Pt5Ge (C2/m) by DFT (r2SCAN) -> mean distance from the Pt site to its 12 nearest neighbours 2.818 Å